Simulation summary

Q: What does r2SCAN with HSE06 band edges give for Cl_O in monoclinic dibarium titanate (site 4e, (x, y, z) = (0.14, 0.68, 0.64), μ limit with the lowest defect E_form) (remark: further charges may be stable)?
A: The E_f(q = 0, E_F = E_VBM) is 2.42 eV and the E_f(q = -1, E_F = E_VBM) is 7.37 eV.

Q: What does r2SCAN+rVV10 with HSE06 band edges give for Cl_F in tritin octafluoride (P21/c, no. 14) (site 4e, (x, y, z) = (0.31, 0.04, 0.14), μ limit with the lowest defect E_form) (remark: further charges may be stable)?
A: The E_f(q = 0, E_F = E_VBM) is 0.50 eV.

Task: estimate the r2SCAN+rVV10 with HSE06 band edges result for Dy_Sr in SrMg2Bi2 (P-3m1, no. 164) (at the chemical potential limit most favorable to the defect).
Answer: E_f(q = +1, E_F = E_VBM) -0.38 eV and E_f(q = 0, E_F = E_VBM) 0.74 eV

Q: What does r2SCAN with HSE06 band edges give for Vac_S in Th2S5 (Pbcn, no. 60) (Wyckoff position 8d at (0.1, 0.4, 0.15), chemical potential limit that minimizes the defect formation energy) (remark: further charges may be stable)?
A: The E_f(q = +2, E_F = E_VBM) is 0.00 eV, the E_f(q = +1, E_F = E_VBM) is 0.56 eV and the E_f(q = 0, E_F = E_VBM) is 0.60 eV.

Task: estimate the r2SCAN with HSE06 band edges result for N_O in Sr3Ga2O6 (I4/mmm, no. 139) (8g position, fractional coordinates 0, 0.5, 0.08, growth environment where the defect forms most readily).
Answer: E_f(q = 0, E_F = E_VBM) 2.09 eV and E_f(q = -1, E_F = E_VBM) 4.23 eV

Task: estimate the r2SCAN with HSE06 band edges result for N_O in layered lithium niobite (at the chemical potential limit most favorable to the defect) (remark: further charges may be stable).
Answer: E_f(q = -1, E_F = E_VBM) 1.14 eV

Task: estimate the r2SCAN with HSE06 band edges result for Hg_Ag in Ag2HgGeS4 (Pc, no. 7) (2a position (0.23, 0.32, 0.75), optimal growth conditions for forming this defect).
Answer: E_f(q = +1, E_F = E_VBM) -0.83 eV, E_f(q = 0, E_F = E_VBM) 0.69 eV and E_f(q = -1, E_F = E_VBM) 2.55 eV

Task: estimate the r2SCAN with HSE06 band edges result for Cu_Sn in stannite Cu2HgSnS4 (at the chemical potential limit most favorable to the defect) (remark: further charges may be stable).
Answer: E_f(q = -1, E_F = E_VBM) 1.55 eV, E_f(q = -2, E_F = E_VBM) 2.44 eV and E_f(q = -3, E_F = E_VBM) 3.77 eV